{"formula": "Y4Fe3B6", "sg": "C2/m", "case": "(001) surface, ending in half a plane of Fe over 2 Y", "xc": "r2SCAN meta-GGA", "displacement of surface iron atoms away from the middle of the slab [angstrom]": -0.26}